Formula  Symmetry  System  Method  Remark  Result
ZrS2  R-3m  at 2 GPa  r2SCAN+D3(BJ)  -  wavenumber of the lowest-lying optical phonon at the Brillouin zone centre (negative if imaginary) 168.3 cm⁻¹
MgHfNi2  Fm-3m  -  r2SCAN meta-GGA  -  PDOS(EF) of hafnium 5d orbitals per eV per atom of Hf 0.78; PDOS(EF) of nickel 3d orbitals per eV per atom of Ni 0.55
C14H18N12NiO8  P-1  -  r2SCAN+rVV10  -  stiffness coefficient c45 -5.5 GPa; stiffness coefficient c46 1.2 GPa; stiffness coefficient c56 2.5 GPa
Mn3CoNi4  I4/mmm  -  DFT (PBEsol)  -  net spin moment 0.8 μB per atom
ordered MoTe0.5Se1.5  P-6m2  at 600 kelvin  r2SCAN+rVV10  -  frequency at which the normalised accumulated lattice thermal conductivity for 100 nm crystallites reaches 50% 78 cm⁻¹; frequency at which the normalised accumulated lattice thermal conductivity for 100 nm crystallites reaches 90% 131 cm⁻¹
K2NiF4-type Ba2RuO4  I4/mmm  -  PBEsol+DMFT at 600 K  -  proportion of states on the magnetic ions at the poorer edge of the DMFT band gap, defined as 0 if the gap is absent or set by a broad band 0.00 %
Zr2PtAl3  P63/mmc  -  r2SCAN meta-GGA  -  net spin moment 0.0 μB per atom
TlPbSeCl  R3m  -  r2SCAN+rVV10  -  me* 0.44 m₀
Y3InN  Pm-3m  -  r2SCAN meta-GGA  -  electron-phonon resistivity at 300 K 25 uOhm cm
Mg3Cu2In  P4/mmm  -  DFT-LDA  -  cell volume per atom 17 Å³/atom
BaZn2SiSn  I4mm  -  optPBE-vdW  -  cell volume per atom 24 Å³/atom
VAsO2Br  P21/m  -  r2SCAN+U  -  energy above the convex hull 241 meV per atom; ρ_calc 4.81 g/cm^3
HoCo2Si2  I4/mmm  -  r2SCAN meta-GGA  -  plasma frequency 4.1 eV; RMS Fermi speed 0.47 ×10⁶ m/s; Fermi-level density of states g(EF) summed over spin 0.41 per eV per atom; λep 0.18; transport EPC parameter 0.20; phonon energy at which the cumulative transport electron-phonon coupling reaches half its total 23 meV
lisiguangite (BiCuPtS3)  -  tin dopant on a bismuth site (Sn_Bi)  r2SCAN with HSE06 band edges  -  number of unpaired electrons in the 0 charge state 1; number of unpaired electrons in the -1 charge state 0.00
Sc2GeTe4  C2/m  Ge vacancy  r2SCAN+rVV10 with HSE06 band edges  -  acceptor ionization energy (−/0) 0.00 eV; (−/0) thermodynamic transition level below the conduction band edge 0.80 eV; (2−/−) thermodynamic transition level above the valence band edge 0.02 eV; (2−/−) thermodynamic transition level below the conduction band edge 0.78 eV
α-alumina  R-3c  complex formed by a zinc dopant on an aluminum site and the aluminum vacancy (Zn_Al–V_Al)  HSE06 hybrid DFT  Zn_Al–v_Al(-4) may not be converged; Zn_Al–v_Al can rearrange into a lower defect; v_Al can rearrange into a lower defect  association energy for Zn_Al′ + V_Al′′′ -> (Zn_Al–V_Al)′′′′ (positive means attraction) -1.08 eV